PBEsol predicts that InNb<sub>2</sub>PdV<sub>2</sub> (space group #35) (uniaxial strain ∥ [010]: -2.4%) has a density of states N(E) averaged over approximately E<sub>F</sub> ± 0.4 eV of 0.824 states/eV per atom, a strain energy per atom of 6.586 meV per atom and a σ (uniaxial, tension positive) of -5.109 GPa.
PBEsol predicts that Ni<sub>4</sub>S (space group #114) has a density of states N(E) averaged over approximately E<sub>F</sub> ± 0.4 eV of 1.003 states/eV per atom, a Voigt–Reuss–Hill shear modulus of 71.97 GPa, an E<sub>Hill</sub> of 193.5 GPa, a stiffness matrix element C11 of 306.6 GPa, a stiffness matrix element C12 of 148.1 GPa and a stiffness matrix element C13 of 164.0 GPa.
N12 predicts that P substituting for Te in Sc3As2Te (space group P63/mmc) (1 in 8) has a density of states N(E) averaged over approximately E<sub>F</sub> ± 0.4 eV of 0.301 states/eV per atom.
HSE06 gives MoZrSeTe3 (space group P3m1) (+2.25% shear strain between [11-20] and [0001]) a density of states N(E) averaged over approximately E<sub>F</sub> ± 0.4 eV of 0.174 states/eV per atom.
TM gives Rh2Pd (space group P-3m1) a density of states N(E) averaged over approximately E<sub>F</sub> ± 0.4 eV of 1.586 states/eV per atom.
HSE06 predicts that a neutral Pt vacancy (5-fold site) in Y2MnPt3Al4 (space group P-4m2) (30-atom cell) has a density of states N(E) averaged over approximately E<sub>F</sub> ± 0.4 eV of 0.467 states/eV per atom, a DOS spin polarization near E<sub>F</sub> of -2.66 %, a net magnetic moment of the simulation cell (spin only) of 10.94 Bohr magnetons and a maximum local spin moment of 4.139 Bohr magnetons.
r2SCAN gives a Cd dopant on a Sn site (Cd<sub>Sn</sub>) (next to 6 In and 6 Sn) in In<sub>7</sub>Sn<sub>5</sub> (space group #25) (on 1 of 15 sublattice sites) a density of states N(E) averaged over approximately E<sub>F</sub> ± 0.4 eV of 0.442 states/eV per atom.
LDA predicts that Fe substituting for V (next to 3 Ge and 7 Si) in V2Mo2Ge3Si5 (space group Amm2) (1 in 6) has a density of states N(E) averaged over approximately E<sub>F</sub> ± 0.4 eV of 0.354 states/eV per atom.
HSE06 predicts that a neutral C vacancy (next to 3 Ta and 3 Ti) in Ta2Ti3C5 (space group R-3m) (40-atom cell) has a density of states N(E) averaged over approximately E<sub>F</sub> ± 0.4 eV of 0.206 states/eV per atom.
OFR2 predicts that Au4CuInSn6 (space group P1) has a density of states N(E) averaged over approximately E<sub>F</sub> ± 0.4 eV of 0.394 states/eV per atom.
r2SCAN+rVV10 gives BLaMn<sub>2</sub>Si<sub>2</sub> (space group #123) a density of states N(E) averaged over approximately E<sub>F</sub> ± 0.4 eV of 0.363 states/eV per atom, a DOS spin polarization near E<sub>F</sub> of -17.09 % and a maximum local spin moment of 2.801 Bohr magnetons.
r2SCAN gives a Ti dopant on a vanadium site (Ti<sub>V</sub>) in AlSe<sub>8</sub>V<sub>4</sub> (space group #216) (on 1 of 8 sublattice sites) a density of states N(E) averaged over approximately E<sub>F</sub> ± 0.4 eV of 0.321 states/eV per atom, a DOS spin polarization near E<sub>F</sub> of 45.70 %, a net magnetic moment of the simulation cell (spin only) of 11.13 Bohr magnetons and a maximum local spin moment of 1.836 Bohr magnetons.
HSE06 gives HfTaNb2Ni4Si8 (space group I4mm) (no spin) a density of states N(E) averaged over approximately E<sub>F</sub> ± 0.4 eV of 0.458 states/eV per atom.
LDA gives RuGa2 (space group P4/mmm) a density of states N(E) averaged over approximately E<sub>F</sub> ± 0.4 eV of 0.392 states/eV per atom.
r2SCAN predicts that As substituting for Se (next to 1 Hf and 2 Ti) in a sheet of Hf2Ti2VSe10 (5% As) has a density of states N(E) averaged over approximately E<sub>F</sub> ± 0.4 eV of 0.259 states/eV per atom.
r2SCAN gives a Sn dopant on a Mg site (Sn<sub>Mg</sub>) in Cu<sub>2</sub>MgSc (space group #225) (on 1 of 8 sublattice sites) a density of states N(E) averaged over approximately E<sub>F</sub> ± 0.4 eV of 0.535 states/eV per atom.